Boltzmann equation in the hybrid HSE06 predicts that BaHfB$_{2}$O$_{6}$ (space group #167) has an off-diagonal fraction κ$_{OD}$/κ$_{L}$ at 300 K from phonon Boltzmann transport at the HSE06 level of 13.20 % and an average phonon linewidth-to-frequency ratio at 300 K from the Boltzmann transport equation with HSE06 of 3.24 %.

Boltzmann equation in the hybrid HSE06 predicts that In$_{2}$Y$_{4}$O (space group #11) has an off-diagonal fraction κ$_{OD}$/κ$_{L}$ at 300 K from phonon Boltzmann transport at the HSE06 level of 5.73 % and an average phonon linewidth-to-frequency ratio at 300 K from the Boltzmann transport equation with HSE06 of 1.63 %.